## CsH2F (space group Pmmn)
r2SCAN+rVV10 results
average net Bader charge per Cs atom: 0.89 e
average net Bader charge per H atom: 0.00 e
average net Bader charge per F atom: -0.89 e

## AgNb3O8 (space group Ibam), (011) surface, ending in O over O and 2 O
DFT (r2SCAN) results
surface relaxation Δz of the outer O atoms (relative to the slab center, outward positive): 0.04 angstrom

## monoclinic Cu2CdSnTe3S (space group No. 8), n-type carriers
r2SCAN with spin–orbit coupling results
remark: The undoped crystal's own electrons and holes change the coefficient by 10 μV/K or more up to 10¹⁸ per cm³ at 300 K, up to 10¹⁹ at 600 K and up to 10¹⁹ at 900 K, and the second set's often at heavier doping and lower temperature too. Those values hang on the gap, and on giving electrons and holes the same relaxation time. r2SCAN usually makes a gap too narrow. HSE06 gives these bands a gap of 0.62 eV
thermoelectric power at 300 K and a carrier density of 1e+18 cm⁻³: -236 μV/K
thermoelectric power at 300 K and a carrier density of 1e+19 cm⁻³: -148 μV/K
thermoelectric power at 300 K and a carrier density of 1e+20 cm⁻³: -49 μV/K

## monoclinic LaY3Ni2 (space group No. 12)
DFT (r2SCAN) results
saturation magnetization: 0.025 T
spin polarization at the Fermi level: 10 %